cubic π-stannous sulfide by r²SCAN+rVV10 => unit-cell volume (Z = 32) 1605 Å³, volume per atom 25.08 Å³
TcFeLiO₄ [Imma] by HSE06 hybrid DFT => unit-cell volume (28 atoms) 293.7 Å³